Simulation summary

Ni<sub>5</sub>O<sub>8</sub> [C2/m], neutral vacant O site (Va<sub>O</sub>) (site 1 of 3), 26-atom simulation cell / HSE06 hybrid DFT (remark: not the ground state; doubtful) / computed width of the largest electronic gap close to E<sub>F</sub> 0.928 eV / computed gap between the highest occupied and lowest unoccupied levels 0.347 eV / total magnetization of the cell 8 Bohr magnetons / largest local magnetic moment (spin contribution) 1.668 Bohr magnetons
monazite LaPO<sub>4</sub>, Cl incorporated on the O sublattice (Cl<sub>O</sub>) (site 2 of 4), 1 out of 16 / HSE06 hybrid DFT / computed width of the largest electronic gap close to E<sub>F</sub> 2.304 eV / computed gap between the highest occupied and lowest unoccupied levels 2.304 eV / total magnetization of the cell 1 Bohr magnetons / largest local magnetic moment (spin contribution) 0.145 Bohr magnetons; vs experimental value: undoped LaPO4 (P21/c): band gap = 8.7 eV
Ba<sub>3</sub>SrTa<sub>2</sub>O<sub>9</sub> [P-3m1], Ir incorporated on the Ta sublattice (Ir<sub>Ta</sub>), 1 out of 4 / LC-ωPBE (remark: doubtful) / computed width of the largest electronic gap close to E<sub>F</sub> 6.808 eV / computed gap between the highest occupied and lowest unoccupied levels 6.808 eV
MgCdHg<sub>2</sub>Te<sub>4</sub> [P-42m] / HSE06 hybrid DFT / computed width of the largest electronic gap close to E<sub>F</sub> 1.118 eV / computed gap between the highest occupied and lowest unoccupied levels 1.118 eV